First-principles data

Crystal & Symmetry & Case & Method & Result \\
\hline
V3WMn4 & Pmmm, no. 47 & - & r²SCAN & states at Fermi level with spin-orbit coupling 0.65 per eV per atom; cohesive energy with spin-orbit coupling 4.39 eV/atom \\
GeBiTe2Se & C2, no. 5 & biaxially strained by +0.5% in the (001) plane & r2SCAN+D3(BJ) & lowest optical phonon at the zone centre (negative if imaginary) 25.52 cm⁻¹ \\